Simulation summary

Crystal	Symmetry	Functional	Cell volume [Å³]	Number of atoms in the cell	Volume per atom [Å³]
Ca5MgGe2O2	Imm2, No. 44	r²SCAN	396.6	20	19.83